Calculated properties

According to GW (G0W0@r2SCAN), SnVO4 (space group Cmmm) has a theoretical band gap of 1.46 eV.
According to HSE06, CsTlSnBr6 (space group P312) has a theoretical band gap of 2.58 eV.